Calculated properties

Task: estimate the r2SCAN+rVV10 result for InSn [P4/mmm] (remark: doubtful: it includes the strain energy of another functional's geometry).
Answer: mixing enthalpy (reference states: In and Sn, both in space group I4/mmm) 5.741 meV per atom